Simulation summary

* Ga2TeSe2 (space group Cc), at 600 K: r2SCAN+rVV10 κL,a 1.3 W/m·K, lattice contribution to the b-axis thermal conductivity 1.0 W/m·K, κph ∥ c 1.7 W/m·K
* C16H10Br12 (space group P-1): r2SCAN+rVV10 shifted to the HSE06 gap direct-transition absorption onset at α = 1 × 10⁴ cm⁻¹ 3.34 eV, theoretical absorption edge offset above Eg 0.00 eV, direct-transition absorption onset at α = 10 × 10⁴ cm⁻¹ 3.38 eV, α_direct at λ = 589 nm 0.00 per μm, ideal solar conversion efficiency of a 0.5 micron thick PV cell without phonon-assisted absorption 2.0 %
* GaInSeTe (space group P3m1), -1.5% biaxial strain in the (0001) plane: vdW-DF3-opt1 (remark: doubtful: the gap is so narrow that the bands may be crossed or inverted) theoretical VBM–CBM gap 0.13 eV
* Au4Ti (space group Immm): DFT-r2SCAN colour parameter L* 78, a* value 1, CIELAB b* (+ yellow, − blue) 2, C* (CIELAB color) 2
* PtTi2V2 (space group I4/mmm): LAK cell volume per atom 15.4 Å^3/atom
* Ca2Pt (space group Fm-3m): DFT-r2SCAN theoretical energy gap including spin-orbit interaction 0.00 eV
* AsLaO4 (space group I4_1/a), Cl_O center: r2SCAN with HSE06 band edges no-phonon line energy for hole trapping by the defect in charge state -1 3.74 eV, relaxation energy E_rel (hole capture, initial charge -1) 1.37 eV, average vibrational quantum for hole capture by a center of charge -1 60 meV, lower bound on the electron–phonon coupling strength (Huang–Rhys S) for hole capture at defect charge -1 22.6, classical activation energy for non-radiative capture of a hole by the defect with charge -1 1.03 eV, luminescence band maximum for radiative capture of a hole by the defect with charge -1 2.37 eV
* AgIrTe4 (space group P2/m): r2SCAN+rVV10 magnetic moment per atom 0.00 μ_B/atom